DFT results

crystal  space group  case  functional  remark  result
GdSi in contact with Si(100)  -  -  r2SCAN with HSE06 band edges  this method failed its lab check; 4f levels left out  electron barrier 0.33 eV; hole barrier 0.79 eV
Na4B2O5  #15  conduction electrons  HSE06 with spin–orbit coupling  -  Seebeck coefficient at 600 K (doping 1e+18 per cm³) -502 μV/K; Seebeck coefficient at 600 K (doping 1e+19 per cm³) -306 μV/K; Seebeck coefficient at 600 K (doping 1e+20 per cm³) -130 μV/K
BaPd2Zn2  #139  -  r2SCAN  -  plasma frequency 4.03 eV; rms Fermi velocity 6.20 ×10⁵ m/s; resistivity times mean free path 20.3 ×10⁻¹⁶ Ω m²; lowest plasma frequency 3.19 eV; highest plasma frequency 4.39 eV; resistivity times mean free path along best axis 17.3 ×10⁻¹⁶ Ω m²
BaSr2Mg2In2  R-3m  -  r2SCAN  -  states at the Fermi level 0.31 per eV per atom
Ruddlesden–Popper Sr4Ti3O10  -  Mg incorporated on the Ti sublattice (Mg_Ti)  r2SCAN, against HSE06's band edges  -  defect's deepest level, from the nearer band edge 0.69 eV; peak of the defect's emission 1.60 eV; defect's classical barrier to capture 0.60 eV
Ba2SrLa3Ca6  I4mm  -  PBEsol  -  lowest optical phonon at the zone centre (negative if imaginary) 37.34 cm⁻¹
cubic antiperovskite Ca3PN  -  -  r2SCAN  -  strongest infrared line 388 cm-1; strongest infrared line's intensity 3403 km/mol; total infrared intensity 5757 km/mol; highest polar longitudinal frequency 498 cm-1
Sc8SiTe4Se3  R-3m  -  r2SCAN  -  states at Fermi level with spin-orbit coupling 0.51 per eV per atom
Cd7S2Se3Te2  #160  -  PET-OMAD-S (machine-learned potential)  -  bulk modulus 49 GPa
La2Mg3Pt2Al  Cm  -  r2SCAN  -  plasma frequency 2.92 eV; rms Fermi velocity 3.92 ×10⁵ m/s; resistivity times mean free path 24.3 ×10⁻¹⁶ Ω m²; lowest plasma frequency 2.35 eV; highest plasma frequency 3.74 eV; resistivity times mean free path along best axis 16.0 ×10⁻¹⁶ Ω m²
RbBrF2  #194  -  r2SCAN  -  volume 27.0 Å³/atom
SrAg4Au  #216  -  r2SCAN  -  reflectance (450 nm) 57 %; reflectance (550 nm) 64 %; reflectance (633 nm) 69 %; reflectance (650 nm) 69 %